Simulation summary

a NbAs2(10-1)/SnTe(100) junction was studied in r2SCAN+rVV10 (remark: this method failed a lab check: work of separation), where its work of separation per unit area equals 0.66 J m-2.

CsMgAcF6 in Imma, orthorhombic was studied in DFT-r2SCAN, where its electron effective mass mn* (density of states) equals 0.50 m_0, its effective conduction band density of states (300 K) equals 9e+18 cm^-3, its energy of the next conduction band above the lowest one equals 1.17 eV, its hole effective mass equals 12 m_0, its DOS effective mass m*_DOS (holes) equals 15 m_0 and its valence-band effective DOS at room temperature equals 1.5e+21 cm^-3.

Au3AlBi2 in Pm, monoclinic was studied in DFT-HSE06, where its computed band-gap energy equals 0.0 eV.

Within DFT-r2SCAN, the (111) surface of Fe3Pt in Fm-3m (ending in half a plane of Fe over Fe and Pt) is found to have an E_surf of 2.2 J m-2.